Calculations on Au2InBSe4 (I-4) with r2SCAN yield a volume of the conventional unit cell of 369.6 Å³ and a number of formula units Z of 2.